Simulation summary

[r2SCAN] Zn2Ge2AsP3 (space group C2, no. 5), (11-1) face, ZnGeAsP termination above ZnGeP2 and, on the other side, ZnGeP2 termination above ZnGeAsP: averaged surface energy E_surf = 0.83 J/m^2, unoccupied surface-state depth (E_c − E_ss) = 0.70 eV, mean tensile surface stress τ (in-plane average) = 0.7 N/m
[r2SCAN] BaSr15 (space group P4/mmm, no. 123), (001) face, BaSr termination above 2 Sr and, on the other side, 2 Sr termination above 2 Sr, 2 Sr, 2 Sr, 2 Sr, 2 Sr and 2 Sr: averaged surface energy E_surf = 0.35 J/m^2, mean tensile surface stress τ (in-plane average) = 0.2 N/m